Simulation summary

Within DFT (r2SCAN), hexagonal Cm(CO3)F (P-62m, no. 189) is found to have an enthalpy of formation of -2.77 eV/atom.

Within DFT (r2SCAN), hexagonal tellurium trioxide (P6322, no. 182) is found to have a minimum optical phonon frequency ω_min at the Γ point (imaginary modes negative) of 224.1 cm^-1, a lattice thermal conductivity (κ_xx + κ_yy + κ_zz)/3 at 300 K of 46.09 W/(m·K), a lattice thermal conductivity κ_⊥ (normal to c) at 300 K of 33.23 W/(m·K), a κ_L along the c axis at 300 K of 71.83 W/(m·K) and an average lattice thermal conductivity of the isotopically pure crystal at 300 K of 48.06 W/(m·K).

rhombohedral La4NiMn3O12 (R-3, no. 148) was studied in r²SCANh, where its volume per atom equals 11.7 Å³ per atom.

rhombohedral Ag6NiF8 (R-3, no. 148) was studied in hybrid DFT (HSE06), where its magnitude of the largest Ni magnetic moment within atomic spheres equals 1.75 Bohr magnetons.

Within DFT (r2SCAN), cubic YScNi4 (F-43m, no. 216) (remark: metallic, and in good metals electrons carry most of the heat) is found to have a bulk-to-shear modulus ratio of 2.49, a longitudinal elastic wave velocity (v_l) of 5.49 km/s, a transverse sound velocity of 2.81 km/s, an average sound velocity of 3.14 km/s, a T_D of 386 K and a lower limit of lattice thermal conductivity of 1.1 W/(m·K).

trigonal SrRuTaO6 (P312, no. 149) was studied in r²SCAN and HSE06, where its static relative permittivity equals 19.4.

Within optB88-vdW, trigonal Ca2CuZn6 (P-3m1, no. 164) is found to have an enthalpy of formation of -0.24 eV/atom.

Within r²SCAN+rVV10, orthorhombic Ga2GeTe (Pmn21, no. 31) is found to have a net magnetic moment μ of 0.00 Bohr magnetons per atom.

Fm-3m RbF(100) on Pca21 CoAsS(010) was studied in r²SCAN+rVV10 with HSE06 band edges, where its barrier height for holes going from RbF to CoAsS equals -1.45 eV and its barrier height for electrons going from CoAsS to RbF equals 4.50 eV.

Within r²SCAN+U, NiTa2O6 (P-1) is found to have an enthalpy of formation of -2.67 eV/atom.

LuInS2 (P63/mmc) was studied in DFT (LDA) (remark: doubtful: it includes the strain energy of another functional's geometry), where its enthalpy of formation equals -1.44 eV/atom.

O on F's site in RbNa2TmF6 (R3) (site 9b at 0.01 0.34 0.13) was studied in r²SCAN with HSE06 band edges, where its zero-phonon line energy E_ZPL for capture of a hole by the defect with charge -1 equals 4.76 eV, its structural relaxation energy after a defect of charge -1 captures a hole equals 1.70 eV, its ⟨ħω⟩ (h⁺ capture, initial q = -1) equals 46 meV, its lower bound on the Huang–Rhys factor S for hole capture in charge state -1 equals 36.6, its classical barrier for nonradiative hole capture in charge state -1 equals 1.38 eV and its PL peak position for radiative hole capture by the -1 charge state equals 3.07 eV.